Calculated properties

When Y3InN (P63/mmc) is calculated with DFT (r2SCAN), the electron population outside the atomic regions per formula unit is 0.05.
We ran DFT (r2SCAN) on BaPtZnIn (R3m) and found that its room-temperature resistivity is 24.0 micro-ohm cm.
We ran r2SCAN+rVV10 on Pt(001) on SrF2(110) (fluorite structure) and found that its interface spacing is 2.46 Å.
When C14H19N (No. 2) is calculated with r2SCAN+rVV10, the average C Bader charge is 0.04 e, the average H Bader charge is 0.03 e and the average N Bader charge is -1.08 e.
When C4O2SCl4 (No. 15) is calculated with r2SCAN+rVV10, the Vzz(S) is 1.07 ×10²¹ V/m², the EFG asymmetry (S) is 0.79, the size of the S NMR quadrupolar coupling CQ is 1.80 MHz and the highest S NQR frequency is 0.990 MHz.
When MgIrTlH6 (P312) is calculated with DFT (r2SCAN), the distance to the convex hull is 27 meV per atom, the crystal binding energy relative to isolated atoms is 3.00 eV/atom, the density is 6.28 g/cm³ and the heat of formation with spin-orbit effects included is -0.207 eV/atom.
When Ca2CoZrO6 (P21/c) is calculated with r2SCAN+U, the VB1–VB2 splitting in the spin channel of the VBM is 0.05 eV.
When Bi4NiS7 (No. 12) is calculated with DFT (r2SCAN), the first-neighbor distance r(Ni–S) is 2.34 Å and the first-neighbor distance r(Bi–S) is 2.61 Å.